crystal, symmetry, functional, result
Heusler AlAu2Sc, -, r²SCAN, volume of the conventional unit cell (16 atoms) 281.0 Å³; volume per atom 17.56 Å³
AlN3Sc2, "C2/c, #15", LDA, volume of the conventional unit cell 241.9 Å³; number of atoms in the cell 24
C5H6N2O4, "P-1, #2", rVV10, volume of the conventional unit cell 316.9 Å³; number of atoms in the cell 34
CsNO2, P3121, r²SCAN, volume of the conventional unit cell (12 atoms) 243.5 Å³